First-principles data

Crystal; Space group; System; Functional; Remark; Result
BaCu2GeS4; P3121; Sb on Ge's site; DFT-HSE06; -; "(0/1+) defect level above the top of the valence band 1.29 eV; (0/1+) defect level below the bottom of the conduction band 1.10 eV; (1-/0) defect level above the top of the valence band 1.54 eV; (1-/0) defect level below the bottom of the conduction band 0.85 eV"
Re3TaTi; Fmm2; -; r2SCAN+rVV10; -; DOS within ~0.2 eV of E_F 0.553 states/eV per atom
Ag6GeO8Se; I4_1/amd; neutral Ag-site vacancy (VAg); DFT-r2SCAN; -; vacancy-induced change in total magnetic moment 0.00 Bohr magnetons
K3MoO3F3; R3; Cl substituting for O, 1 in 12; r2SCAN+rVV10; -; "calculated widest band gap in the vicinity of the Fermi level 2.978 eV; calculated HOMO-LUMO gap 1.238 eV"
amorphous As39Se31Ge30; -; -; r2SCAN+rVV10; a learned potential made the glass; "⟨Z*⟩ of As -0.11 e; ⟨Z*⟩ of Ge 1.86 e; ⟨Z*⟩ of Se -1.66 e"
BiCaBaSbO6; R3; -; mBEEF; -; cell volume per atom 15 Å3/atom
pyrite-type RuS2; -; -; r2SCAN with spin–orbit coupling; The undoped crystal's own electrons and holes change the coefficient by 10 μV/K or more up to 10¹⁸ per cm³ at 600 K and up to 10¹⁹ at 900 K, and the second set's often at heavier doping and lower temperature too. Those values, of which some even have their sign reversed, hang on the gap, and on giving electrons and holes the same relaxation time. r2SCAN usually makes a gap too narrow. HSE06 gives these bands a gap of 1.72 eV; "S (undoped, 600 K) -540 μV K⁻¹; S (undoped, 900 K) -360 μV K⁻¹"
Li2K2SeTe; P4mm; -; MS-PBEl; doubtful; harmonic mean of the directional hole effective masses 0.827 m0
Al14GaMg; Amm2; -; DFT-r2SCAN; -; K_0 82 GPa
ZrSr2GeO6; Fm-3m; hole-type charge carriers; HSE06 with spin–orbit coupling; -; "thermopower S with 1e+18 carriers/cm³ at 600 K 799 μV K⁻¹; thermopower S with 1e+19 carriers/cm³ at 600 K 601 μV K⁻¹; thermopower S with 1e+20 carriers/cm³ at 600 K 403 μV K⁻¹; thermopower S with 1e+21 carriers/cm³ at 600 K 210 μV K⁻¹"
Mo3CsTe3; P6_3/m; -; r2SCAN+rVV10; metallic, and in good metals electrons carry most of the heat; "bulk modulus divided by modulus of rigidity 1.72; compressional wave velocity 2.93 km s⁻¹; shear sound velocity 1.68 km s⁻¹; average elastic wave velocity v_m 1.86 km s⁻¹; characteristic Debye temperature Θ 180 K; minimal lattice thermal conductivity (k_min) 0.37 W/(m K)"
AgMgSn2Se4; P2/m; -; DFT-r2SCAN; -; "imaginary part of the dielectric constant due to interband transitions at 0.5 eV 1.7; imaginary part of the dielectric constant due to interband transitions at 0.75 eV 6.4; imaginary part of the dielectric constant due to interband transitions at 1 eV 15; imaginary part of the dielectric constant due to interband transitions at 1.25 eV 4.7; imaginary part of the dielectric constant due to interband transitions at 1.5 eV 3.1; imaginary part of the dielectric constant due to interband transitions at 2 eV 7.2"
Pd3Ni; I4/mmm; -; r2SCAN with spin–orbit coupling; -; "m_orb(Ni) for M ∥ c 0.088 Bohr magnetons; Ni orbital magnetic moment (spin quantization axis along a) 0.084 Bohr magnetons"
6H-Ru2NdBa3O9; -; -; DFT-r2SCAN; -; "average atomic basin volume of barium from Bader analysis 23.5 Å3; average atomic basin volume of neodymium from Bader analysis 15.7 Å3; average atomic basin volume of ruthenium from Bader analysis 9.9 Å3; average atomic basin volume of oxygen from Bader analysis 13.6 Å3"
ErS in contact with 4H-SiC(000-1); -; -; r2SCAN with HSE06 band edges; "this method failed its lab check; 4f levels left out"; "n-type Schottky barrier height 2.95 eV; p-type Schottky barrier height 0.18 eV"
IF7; Aea2; -; DFT-HSE06; -; "calculated minimum direct band gap 4.33 eV; calculated band gap including spin-orbit coupling 4.25 eV; calculated smallest same-k valence-to-conduction gap with SOC 4.34 eV"